{"compound": "YPd2Si2", "space_group": "I4/mmm", "system": "neutral Pd vacancy, Pd-rich", "method": "DFT-r2SCAN", "defect formation energy [eV]": 1.98}
{"compound": "Ca2LaTaN4", "space_group": "Pmn21", "system": "neutral Ca_Ta center, 32-atom simulation cell, with respect to the elemental phases", "method": "DFT-HSE06", "remark": "doubtful: it includes the strain energy of another functional's geometry", "defect formation energy [eV]": 8.58}
{"compound": "orthorhombic perovskite bismuth indate", "space_group": "Pna21", "system": "neutral V_Bi center, Bi-rich growth conditions", "method": "DFT-r2SCAN", "defect formation energy [eV]": 5.48}
{"compound": "BaCu2O2", "space_group": "I41/amd", "system": "neutral V_O center, O-rich growth conditions", "method": "DFT-r2SCAN", "defect formation energy [eV]": 4.19}